Formula & Space group & Functional & Remark & Result \\
\hline
PrRu4P12 & Im-3 & PBE+D3 & 4f moments left out & total spin moment 0.00 μB per formula unit \\
KYHf3CN4 & R3m & r2SCAN & - & net magnetic moment 0.00 μB per formula unit \\